With RPBE, we obtain for orthorhombic Co1 P1 W1(210) in Pnma a ΔE_ads of undissociated N2 at the RPBE level of -0.55 eV.